Simulation summary

According to DFT (r2SCAN), Cu₃Cr₄Te₈ (Imm2) has a per-atom electron population of the occupied Cu(3d) states of 9.8, an occupied Cu 3d band centre relative to EF of -2.70 eV, a per-atom electron population of the occupied Cr(3d) states of 4.9, an occupied Cr 3d band centre relative to EF of -2.24 eV, a per-atom electron population of the occupied Te(5s) states of 1.8 and an occupied Te 5s band centre relative to EF of -11.43 eV. At the DFT (r2SCAN) level, MnFe₂ (C2/m) shows a per-atom electron population of the occupied Mn(3d) states of 5.7, an occupied Mn 3d band centre relative to EF of -2.78 eV, a per-atom electron population of the occupied Fe(3d) states of 6.8 and an occupied Fe 3d band centre relative to EF of -2.56 eV. According to DFT (r2SCAN), Tl₃OsF₈ (P6₃mc) has a per-atom electron population of the occupied F(2p) states of 5.5 and an occupied F 2p band centre relative to the VBM of -4.43 eV. At the r2SCAN+rVV10 level, Te₁₇Se₁₂ (P1) shows a per-atom electron population of the occupied Te(5s) states of 1.9, an occupied Te 5s band centre relative to the VBM of -11.18 eV, a per-atom electron population of the occupied Te(5p) states of 3.9, an occupied Te 5p band centre relative to the VBM of -2.98 eV, a per-atom electron population of the occupied Se(4p) states of 4.3 and an occupied Se 4p band centre relative to the VBM of -3.02 eV. At the DFT (r2SCAN) level, SrIr₄In₂Ge₄ (I-42m) shows a per-atom electron population of the occupied Ge(4s) states of 1.4, an occupied Ge 4s band centre relative to the VBM of -9.06 eV, a per-atom electron population of the occupied Ge(4p) states of 2.8 and an occupied Ge 4p band centre relative to the VBM of -3.72 eV. According to r2SCAN+U, V6O7F5 (P1) has a per-atom electron population of the occupied V(3d) states of 3.0, an occupied V 3d band centre relative to the VBM of -2.78 eV, a per-atom electron population of the occupied O(2p) states of 4.9, an occupied O 2p band centre relative to the VBM of -4.38 eV, a per-atom electron population of the occupied F(2p) states of 5.6 and an occupied F 2p band centre relative to the VBM of -6.71 eV. According to DFT (r2SCAN), AgZnGa₃ (Cmcm) has a per-atom electron population of the occupied Ag(4d) states of 9.7, an occupied Ag 4d band centre relative to EF of -5.57 eV, a per-atom electron population of the occupied Zn(3d) states of 9.9, an occupied Zn 3d band centre relative to EF of -7.99 eV, a per-atom electron population of the occupied Ga(4s) states of 1.3 and an occupied Ga 4s band centre relative to EF of -6.23 eV. At the DFT (r2SCAN) level, Ba2LaRuO6 (R-3) shows a per-atom electron population of the occupied Ru(4d) states of 5.5, an occupied Ru 4d band centre relative to the VBM of -4.03 eV, a per-atom electron population of the occupied O(2p) states of 5.0 and an occupied O 2p band centre relative to the VBM of -2.33 eV. At the DFT (r2SCAN) level, Ti3VNi2 (Pmma) shows a per-atom electron population of the occupied Ti(3d) states of 3.0, an occupied Ti 3d band centre relative to EF of -1.87 eV, a per-atom electron population of the occupied V(3d) states of 4.0, an occupied V 3d band centre relative to EF of -1.41 eV, a per-atom electron population of the occupied Ni(3d) states of 8.8 and an occupied Ni 3d band centre relative to EF of -2.53 eV. At the r2SCAN+rVV10 level, C₆H₈N₂O₄S (P2₁/m) shows a per-atom electron population of the occupied N(2p) states of 3.8, an occupied N 2p band centre relative to the VBM of -6.27 eV, a per-atom electron population of the occupied S(3p) states of 3.8 and an occupied S 3p band centre relative to the VBM of -3.84 eV. At the DFT (r2SCAN) level, Sr₄Au₉Ga₁₃ (P-6m2) shows a per-atom electron population of the occupied Au(5d) states of 9.6, an occupied Au 5d band centre relative to EF of -5.27 eV, a per-atom electron population of the occupied Ga(4s) states of 1.3, an occupied Ga 4s band centre relative to EF of -6.22 eV, a per-atom electron population of the occupied Ga(4p) states of 2.3 and an occupied Ga 4p band centre relative to EF of -3.49 eV. At the r2SCAN+rVV10 level, In₂U₃Se₆ (C2/m) shows a per-atom electron population of the occupied Se(4p) states of 4.4 and an occupied Se 4p band centre relative to EF of -3.29 eV.